At the r2SCAN+rVV10 level, Rb2NbSe2S in C2/m shows a valence-band separation E_v1 − E_v2 of 1.33 eV. At the DFT (r2SCAN) level, monoclinic As1 Ge2 Li1 O6 in #15 shows a valence-band separation E_v1 − E_v2 of 0.14 eV. At the r2SCAN+rVV10 level, monoclinic Br2 I4 Pt1 Tl2 in #12 shows a valence-band separation E_v1 − E_v2 of 0.23 eV. According to r2SCAN+rVV10, triclinic C9H12O4 in #2 has a valence-band separation E_v1 − E_v2 of 0.38 eV. At the r2SCAN+rVV10 level, rhombohedral Br6 Na3 Sm1 in #148 shows a valence-band separation E_v1 − E_v2 of 0.00 eV. At the r2SCAN+rVV10 level, orthorhombic Be1 Cs1 Se3 Tb1 in #63 shows a valence-band separation E_v1 − E_v2 of 0.00 eV. At the r2SCAN+rVV10 level, triclinic C9H16N2O3 in #2 shows a valence-band separation E_v1 − E_v2 of 0.00 eV. At the DFT (r2SCAN) level, orthorhombic zinc carbonate in #62 shows a valence-band separation E_v1 − E_v2 of 0.00 eV.